At the r2SCAN level, YPuS3 in Pnma shows a net magnetic moment of 5.0 μB per formula unit.

According to r2SCAN, VO2F in Cmcm has a net magnetic moment of 0.00 μB per formula unit.

At the r2SCAN level, tetragonal Fe-Ni-In compound FeNi9In2 in P4/mmm, #123 shows a net magnetic moment of 7.29 μB per formula unit.

According to r2SCAN, GdYAl2O6 in P21/m has a net magnetic moment of 0.00 μB per formula unit.

According to r2SCAN, monoclinic tantalum boride (TaB4) in C2/m, #12 has a net magnetic moment of 0.00 μB per formula unit.

At the r2SCAN+rVV10 level, Pr2PdBi4 in P-4m2 (remark: 4f moments left out) shows a net magnetic moment of 0.00 μB per formula unit.

According to r2SCAN, hexagonal Zr-Cd-Pb compound Zr5CdPb3 in P63/mcm, #193 has a net magnetic moment of 0.00 μB per formula unit.

According to LDA, KFe2As2 in I4/mmm (remark: other calculations of this phase find no net moment) has a net magnetic moment of 1.61 μB per formula unit.

At the r2SCAN+rVV10 level, orthorhombic calcium cadmium antimonide (Ca2CdSb2) in Cmc21, #36 shows a net magnetic moment of 0.00 μB per formula unit.

According to rev-vdW-DF2, V2TeSe6 in C2/m (remark: another spin order may be lower) has a net magnetic moment of 1.16 μB per formula unit.

According to LDA, tetragonal Co-Cu-Ag-Al compound Co2Cu2Ag3Al in P4mm, #99 (remark: another spin order may be lower) has a net magnetic moment of 1.60 μB per formula unit.

At the r2SCAN+rVV10 level, wurtzite MgSe in P63mc, #186 shows a net magnetic moment of 0.00 μB per formula unit.

According to r2SCAN+rVV10, Ti4CoHg3 in P4/mmm (remark: another spin order may be lower) has a net magnetic moment of 5.13 μB per formula unit.

At the r2SCAN level, CsNb4O6 in P4/mmm shows a net magnetic moment of 0.00 μB per formula unit.

According to r2SCAN, tetragonal Sc-Mg-Ag compound ScMgAg in P4/mmm, #123 has a net magnetic moment of 0.00 μB per formula unit.

According to r2SCAN+U, VF5 in C2221 has a net magnetic moment of 0.00 μB per formula unit.

At the r2SCAN level, monoclinic TaNb4Se2S2 in C2/m, #12 shows a net magnetic moment of 0.00 μB per formula unit.

According to HSE03, Fe5Ni6Al in Immm (remark: another spin order may be lower) has a net magnetic moment of 18.85 μB per formula unit.

According to r2SCAN, orthorhombic niobium molybdenum oxide (Nb2Mo3O14) in Pmn21, #31 has a net magnetic moment of 0.00 μB per formula unit.

According to r2SCAN, tetragonal Sc-Zr-Ti-Al compound ScZrTiAl in P4/nmm, #129 has a net magnetic moment of 0.00 μB per formula unit.

At the LDA level, tetragonal manganese nickel tin nitride (MnNi2SnN) in P4/mmm, #123 (remark: another spin order may be lower) shows a net magnetic moment of 2.10 μB per formula unit.

According to r2SCAN+rVV10, BiCu3O4 in Ibam has a net magnetic moment of 0.00 μB per formula unit.

According to r2SCAN+rVV10, hexagonal Li-Yb-Bi compound LiYbBi in P63mc, #186 has a net magnetic moment of 0.00 μB per formula unit.

According to r2SCAN, Sc3P2S in Immm has a net magnetic moment of 0.00 μB per formula unit.

According to r2SCAN+rVV10, rhombohedral Y5Zr4N8F2 in R-3m, #166 has a net magnetic moment of 0.00 μB per formula unit.

At the PBEsol+U level, orthorhombic magnesium cobalt fluoride (MgCoF4) in Cmmm, #65 (remark: another spin order may be lower) shows a net magnetic moment of 3.0 μB per formula unit.

At the r2SCAN+rVV10 level, monoclinic strontium vanadium oxide (SrV2O6) in C2/m, #12 shows a net magnetic moment of 0.00 μB per formula unit.

At the r2SCAN level, cubic Mo-Mn-Al compound MoMn2Al in Fm-3m, #225 (remark: doubtful) shows a net magnetic moment of 5.34 μB per formula unit.

According to r2SCAN, orthorhombic cesium lutetium fluoride (CsLuF4) in Pmma, #51 has a net magnetic moment of 0.00 μB per formula unit.

At the r2SCAN level, Mn3Co2PtGe6 in Cmmm (remark: another spin order may be lower) shows a net magnetic moment of 5.89 μB per formula unit.

According to r2SCAN, Li2TiN2 in P-3m1 has a net magnetic moment of 0.00 μB per formula unit.

According to r2SCAN, orthorhombic Y4Se3S in Cmmm, #65 has a net magnetic moment of 0.00 μB per formula unit.